Formula & Symmetry & Case & Theory & Result & observed \\
\hline
orthorhombic Sr$_2$VS$_4$ & Pnn2, orthorhombic & - & r2SCAN+rVV10 & phonon entropy S$_{ph}$(50 K) 30.1 J/(mol K); phonon entropy S$_{ph}$(100 K) 84.0 J/(mol K); phonon entropy S$_{ph}$(200 K) 170.8 J/(mol K); phonon entropy S$_{ph}$(298 K) 231.7 J/(mol K); phonon entropy S$_{ph}$(600 K) 347.2 J/(mol K); phonon entropy S$_{ph}$(1000 K) 435.4 J/(mol K) & - \\
CaCo$_2$P$_2$ & - & (100) slab, roughly 8 angstroms thick, using the ordered phase's crystallographic axes, outermost calcium atoms replaced by strontium & PBEsol+DMFT & Sommerfeld coefficient 10.435 mJ/(mol K²) & - \\
monoclinic Ba$_2$AgAl$_2$ & C2/c, monoclinic & - & DFT (r2SCAN) & E above hull 67 meV atom⁻¹; crystal binding energy relative to isolated atoms 3.05 eV/atom; DOS at E$_F$ 0.54 per eV per atom; bare electronic specific heat coefficient γ 6.35 mJ/(mol K²); mass per unit volume 4.61 g/cc & - \\
monoclinic CuAl$_2$O$_4$ (copper(II) aluminate) & Cm, monoclinic & - & DFT (r2SCAN) & E above hull 68 meV atom⁻¹; crystal binding energy relative to isolated atoms 5.72 eV/atom; DOS at E$_F$ 0.18 per eV per atom; bare electronic specific heat coefficient γ 2.94 mJ/(mol K²); mass per unit volume 4.59 g/cc & CuAl2O4 (spinel, Fd-3m): density 4.55 g/cm³ (X-ray density) \\
tetragonal tin(II) oxide (SnO) & - & - & r2SCAN+rVV10 & phonon entropy S$_{ph}$(50 K) 6.4 J/(mol K); phonon entropy S$_{ph}$(100 K) 18.0 J/(mol K); phonon entropy S$_{ph}$(200 K) 39.0 J/(mol K); phonon entropy S$_{ph}$(298 K) 55.2 J/(mol K); phonon entropy S$_{ph}$(600 K) 87.4 J/(mol K); phonon entropy S$_{ph}$(1000 K) 112.2 J/(mol K) & standard entropy 56.5 J/(mol K) (tetragonal, 298.15 K) \\
monoclinic ZrTi$_2$Se$_4$ & C2/m, monoclinic & - & DFT (r2SCAN) & E above hull 37 meV atom⁻¹; crystal binding energy relative to isolated atoms 5.00 eV/atom; DOS at E$_F$ 0.38 per eV per atom; bare electronic specific heat coefficient γ 6.23 mJ/(mol K²); mass per unit volume 5.59 g/cc & - \\
tetragonal Y$_2$IrSn & P4/mmm, tetragonal & - & DFT (r2SCAN) & E above hull 93 meV atom⁻¹; crystal binding energy relative to isolated atoms 5.45 eV/atom; DOS at E$_F$ 0.62 per eV per atom; bare electronic specific heat coefficient γ 5.84 mJ/(mol K²); mass per unit volume 8.68 g/cc; DFT+SOC formation energy -0.783 eV/atom & - \\
orthorhombic SrAcCoO$_4$ & Ama2, orthorhombic & - & r2SCAN+U & E above hull 5 meV atom⁻¹; DOS at E$_F$ 0.11 per eV per atom; bare electronic specific heat coefficient γ 1.89 mJ/(mol K²); mass per unit volume 7.56 g/cc; DFT+SOC formation energy -2.689 eV/atom & - \\
trigonal Ce$_2$AsO$_2$ & P$\bar{3}$m1, trigonal & - & r2SCAN, harmonic & first phonon band gap edge ratio from r2SCAN (upper/lower, 1 when there is no gap) 1.09; zero-point vibrational energy (ZPVE) from the r2SCAN meta-GGA 38.6 meV atom⁻¹; vibrational contribution to the entropy at 298 K using the r²SCAN functional 146.0 J/(mol K) & - \\
monoclinic Y$_2$CoIr$_2$Rh & C2/m, monoclinic & - & PBEsol+DMFT & Sommerfeld coefficient 11.826 mJ/(mol K²) & - \\
orthorhombic NiIr & Pnma, orthorhombic & - & DFT (r2SCAN) & E above hull 64 meV atom⁻¹; crystal binding energy relative to isolated atoms 5.85 eV/atom; DOS at E$_F$ 1.17 per eV per atom; bare electronic specific heat coefficient γ 5.50 mJ/(mol K²); mass per unit volume 16.73 g/cc; DFT+SOC formation energy 0.026 eV/atom & - \\
orthorhombic TaVB$_2$ & Amm2, orthorhombic & - & DFT (r2SCAN) & E above hull 30 meV atom⁻¹; crystal binding energy relative to isolated atoms 7.12 eV/atom; DOS at E$_F$ 0.25 per eV per atom; bare electronic specific heat coefficient γ 2.36 mJ/(mol K²); mass per unit volume 10.35 g/cc; DFT+SOC formation energy -0.872 eV/atom & - \\
tetragonal CeGa$_6$ & P4/nbm, tetragonal & - & DFT (r2SCAN) & E above hull 0.0 meV atom⁻¹; crystal binding energy relative to isolated atoms 3.38 eV/atom; DOS at E$_F$ 0.17 per eV per atom; bare electronic specific heat coefficient γ 2.80 mJ/(mol K²); mass per unit volume 6.65 g/cc & density 6.59 g/cm³ (PuGa6 type, X-ray density, X-ray diffraction) \\
tetragonal Ca$_2$Rh$_5$B$_2$Bi & P4/mbm, tetragonal & - & DFT (r2SCAN) & E above hull 51 meV atom⁻¹; crystal binding energy relative to isolated atoms 5.17 eV/atom; DOS at E$_F$ 0.41 per eV per atom; bare electronic specific heat coefficient γ 9.8 mJ/(mol K²); mass per unit volume 9.06 g/cc; DFT+SOC formation energy -0.544 eV/atom & - \\
orthorhombic LaCu$_5$Au$_7$ & Imm2, orthorhombic & - & DFT (r2SCAN) & E above hull 14 meV atom⁻¹; crystal binding energy relative to isolated atoms 3.92 eV/atom; DOS at E$_F$ 0.30 per eV per atom; bare electronic specific heat coefficient γ 9.1 mJ/(mol K²); mass per unit volume 14.16 g/cc; DFT+SOC formation energy -0.282 eV/atom & - \\
orthorhombic CrNi$_2$Rh$_3$ & Cmmm, orthorhombic & - & DFT (r2SCAN) & E above hull 71 meV atom⁻¹; crystal binding energy relative to isolated atoms 4.88 eV/atom; DOS at E$_F$ 0.97 per eV per atom; bare electronic specific heat coefficient γ 13.74 mJ/(mol K²); mass per unit volume 10.4 g/cc & - \\